Simulation summary

Compound	Functional	Unrelaxed work of separation [J/m²]	Spacing [Å]	Work function of the contact [eV]
monolayer SnS on 1T-TaS2	r²SCAN+rVV10	0.388	2.982	5.191